Computed values

CoMn₂O₅ [Imma, orthorhombic] by r²SCAN+U -> cell volume V 1358 Å³, number of formula units Z 16
LiPdVO4 [Imma] by PBE+U -> conventional cell volume 386.1 Å³, number of atoms in the cell 28
ScNiGa [P-62m] by SevenNet-l3i5 (machine-learned potential) -> unit cell volume (9 atoms) 142.0 Å³
Ag₃In₂GaTe₆ [C2, monoclinic] by DFT-LDA -> unit-cell volume 743.8 Å³, number of atoms in the cell 24
Li₁₂Fe₄(HPO₄)₃(NO₃)(PO₄)₄(OH) [P1, triclinic] by r²SCAN+U -> unit-cell volume 573.0 Å³, number of formula units Z 1
ZrTiSi2 [Pmn21] by MACE-MPA-0 (machine-learned potential) -> conventional cell volume 129.7 Å³, number of atoms in the cell 8, volume per atom 16.21 Å³
NbTiO₄ [P4/mmm, tetragonal] by DFT (PBEsol) -> unit cell volume (6 atoms) 57.80 Å³, volume per atom 9.633 Å³
NbTa₂Mo₃ [Cmm2, orthorhombic] by SOGGA -> volume of the unit cell 195.5 Å³, number of formula units Z 2, volume per atom 16.29 Å³